First-principles data

Calculations on the Si–Si complex (Si_As–Si_As) in zincblende gallium arsenide (F-43m) with r2SCAN meta-GGA yield an E_b for Si_As′ + Si_As′ → (Si_As–Si_As)′′ (positive if bound) of -0.28 eV.